First-principles data

Ce₂ONSe [P3m1] was studied in r2SCAN, where its V/N equals 19.2 Å³/atom.
Within HSE06, the double perovskite Ca₂CrTaO₆ (010) surface (top layer 2 O, then Ca, from the bulk band edges) is found to have a surface EA of 2.60 eV.
Within r2SCAN+rVV10, Cs₃Ag₂PuCl₈ [C2/m] is found to have a conduction-band effective mass of 27.00 mₑ.
NaBiWO₄(SeO₄) [I-4] was studied in r2SCAN, where its elastic tensor component C11 equals 130 GPa, its elastic tensor component C12 equals 62.3 GPa, its elastic tensor component C13 equals 54.8 GPa, its elastic tensor component C33 equals 129 GPa, its elastic tensor component C44 equals 29.8 GPa and its elastic tensor component C66 equals 39.5 GPa.
The point defect Va_{Te} in Zn₃TeS₂ [Cc] was studied in HSE06, where its (+2/0) CTL above the VBM equals 1.30 eV and its (+2/0) CTL below the CBM equals 1.28 eV.
Within r2SCAN, ZrPdP [Pnma] is found to have a maximum ρλ over the transport axes of 32.1 ×10⁻¹⁶ Ω m².
Within r2SCAN, NbCoSi [F-43m] (+4.5% uniaxial strain along [111], other dimensions held) is found to have an avg. NN distance r_NN of 2.436 angstrom, a smallest first-neighbour distance of silicon of 2.433 angstrom and a first-shell Si bond distance (max.) of 2.537 angstrom.
CsVPS₅ [P-1] was studied in r2SCAN+rVV10, where its hole effective mass along the a axis equals 1.1 mₑ and its effective hole mass at 5 degrees from the direction perpendicular to the a–c plane equals 13 mₑ.
Within r2SCAN+rVV10, CuNpCl5 [C2/c] is found to have a Np spin moment magnitude (with SOC) of 2.79 μB and a total spin magnetization with SOC of 2.88 μB per formula unit.
Within r2SCAN, Mn5GaN2 [Cmmm] is found to have a net spin moment of 0.00 μ_B/atom.
AuSb₂S₂ [P2₁/m] was studied in r2SCAN+rVV10 (remark: has imaginary modes; without LO-TO splitting), where its top zone-centre optical mode equals 321 1/cm.
Within r2SCAN+rVV10, C₁₅H₁₂S₈ [P2₁/c] is found to have a calculated band gap of 1.80 eV.
Within r2SCAN, ScNi₄B [P6/mmm] is found to have a formation energy from the elements of -0.45 eV atom⁻¹.
Within HSE06 with r2SCAN's spin-orbit shift, a WSi₂N₄/ZrSe₃ van der Waals heterostructure is found to have a calculated bandgap of ZrSe₃ of 1.22 eV and a calculated bandgap of WSi₂N₄ of 2.73 eV.
a-Pr₀.₆Al₀.₄O₁.₅ on top of GaN was studied in r2SCAN with hybrid band edges (remark: a learned potential made the glass; 4f levels left out), where its valence band discontinuity (barrier for holes from GaN into Pr₀.₆Al₀.₄O₁.₅) equals 0.639 eV.
the Er₂Mo₂C₃ (31-1) surface [C2/m] was studied in RPA, on RPBE's structures, where its RPA adsorption energy of CO equals -1.58 eV.
Within HSE06, KGaHfCl₆ [P-31c] is found to have a calculated band gap of 3.95 eV.
Within PBE0+SOC, MgIn₂SnAs₄ [I-42m] (at 2 GPa) is found to have a calculated minimum direct band gap of 1.533 eV.
Within r2SCAN, the MnPd₂ (100) surface [Pnma] (top layer Pd, then MnPd) is found to have a WF of 4.39 eV.
Within r2SCAN+rVV10, NaTlYCl5 [C2/c] is found to have a Bader volume averaged over Na sites of 10.1 Å³, a Bader volume averaged over Tl sites of 33.4 Å³, a Bader volume averaged over Y sites of 13.9 Å³ and a Bader volume averaged over Cl sites of 35.1 Å³.
Within r2SCAN, the YNi₄In (111) surface [F-43m] (top layer half a layer of In, then Ni and, on the other side, top layer half a layer of In, then 3 Ni) is found to have a mean surface energy γ of 1.76 J/m2 and an isotropic part of the mean tensile surface stress of 1.9 N/m.
La₂Zr₂O₅S₂ [I4/mmm] was studied in r2SCAN, where its V/N equals 18.0 Å³/atom.
The point defect Ba_{Bi} in BaBi₂O₄ [C2/m] (site 4i at 0.1 0 0.81) was studied in r2SCAN+rVV10 with HSE06 band edges (remark: further charges may be stable), where its number of singly occupied orbitals in the +3 charge state equals 0.00, its number of singly occupied orbitals in the 0 charge state equals 1 and its number of singly occupied orbitals in the -1 charge state equals 0.00.
Within HSE06 + SOC, p-type carriers in ilmenite-type CuVO₃ [R-3] is found to have a Seebeck coefficient (1e+18 cm⁻³ doping, 300 K) of 826 μV K⁻¹, a Seebeck coefficient (1e+19 cm⁻³ doping, 300 K) of 628 μV K⁻¹, a Seebeck coefficient (1e+20 cm⁻³ doping, 300 K) of 430 μV K⁻¹ and a Seebeck coefficient (1e+21 cm⁻³ doping, 300 K) of 234 μV K⁻¹.